DFT results

We ran DFT (r2SCAN) on TiNiIrZn (No. 119) and found that its average interband ε₂ between 800 and 2500 nm is 26.
When MgPd3Cu2 (P-3m1) (+1.5% biaxial strain in the (10-10) plane) is calculated with DFT (r2SCAN), the reflectance at 589 nm is 62.41 %, the RI at 589 nm is 2.308, the imaginary part of the refractive index at 589 nm is 3.690, the RI at 193 nm is 0.980 and the imaginary part of the refractive index at 193 nm is 1.445.
When Sc₂PtAlS (No. 129) is calculated with DFT (r2SCAN), the Sc 3d PDOS at EF (states/eV/Sc atom) is 0.78, the Pt 5d PDOS at EF (states/eV/Pt atom) is 0.31, the Al 3p PDOS at EF (states/eV/Al atom) is 0.41 and the S 3p PDOS at EF (states/eV/S atom) is 0.049.
When a neutral Lu-site vacancy in Cs₂LuAgCl₆ (No. 225) (calculated in a cell of 40 atoms) is calculated with DFT (r2SCAN), the average nearest-neighbor outward relaxation at the defect site is 0.334 Å and the maximum host-atom displacement is 0.334 Å.
We ran DFT (r2SCAN) on Mg₂HfSnO₆ (No. 146) (remark: without LO-TO splitting) and found that its top zone-centre optical mode is 735 1/cm.
When Ag₁₃In₃ (No. 38) (+2% uniaxial deformation along [100], cell otherwise fixed) is calculated with BEEF-vdW, the average DOS within approximately ±0.4 eV of the Fermi level is 0.315 states/eV per atom, the E_strained − E_unstrained is 1.989 meV/atom and the uniaxial stress (tension positive) is 1.523 GPa.
When KIn(TeO₃)₂ (No. 62) (T = 300 K) is calculated with DFT (r2SCAN), the single-grain lattice thermal conductivity κl (a axis, 100 nm grain) is 1.0 W m⁻¹ K⁻¹, the κL ∥ b (within one 100 nm grain) is 2.0 W m⁻¹ K⁻¹ and the lattice contribution to the thermal conductivity along c within one grain of size 100 nm is 0.81 W m⁻¹ K⁻¹.
When a neutral Si vacancy (site 13 of 14) in SnGeSi14 (Cm) (48-atom cell) is calculated with hybrid DFT (HSE06), the calculated E_gap (HOMO-LUMO) is 0.000 eV.
When C₂P₂O₆S₂ (No. 15) (6 GPa) is calculated with HSE06+D3 (remark: doubtful: two programs disagree under rVV10), the me* is 1.01 m0.
When Fe2NiB2 (P4/mbm) is calculated with DFT (PBEsol), the shear modulus (VRH average) is 127.7 GPa, the aggregate Young's modulus Y (VRH) is 328.2 GPa, the stiffness matrix element C11 is 372.2 GPa, the stiffness matrix element C12 is 169.3 GPa, the stiffness matrix element C13 is 215.1 GPa and the stiffness matrix element C33 is 345.1 GPa.
We ran PET-MAD-S 1.6 (machine-learned potential) on B₅N₂As₃ (No. 44) and found that its B0 is 193 GPa.
When Ni₂C (No. 60) is calculated with DFT (r2SCAN), the calculated band gap Eg is 0.00 eV.
When Nb₃CrGa₂C₂ (No. 156) is calculated with DFT (r2SCAN), the total magnetic moment per atom is 0.28 μ_B/atom.
When Sc₂CrVO₆ (No. 146) is calculated with PBEsol+U, the maximum thickness-shear electromechanical coupling coefficient k² is 9.7 %, the largest effective e31 of a substrate-clamped film is 1.59 C/m2 and the largest piezoelectric energy harvesting (PEH) figure of merit is 16.3 GPa.
When Ca₃ZnON₂ (No. 123) is calculated with HSE06 with spin–orbit coupling, the S (undoped, 900 K) is 27 uV/K.
When Hf₄C₃N (No. 221) is calculated with DFT (r2SCAN), the B0 is 257 GPa.